Simulation summary

Sc<sub>5</sub>Pt<sub>2</sub>Bi (space group I4/mcm) | DFT (r2SCAN) | net magnetic moment: 0.00 μB per formula unit
MnPtAgAl (space group F-43m) | DFT (PBEsol) (remark: another spin order may be lower) | net magnetic moment: 3.89 μB per formula unit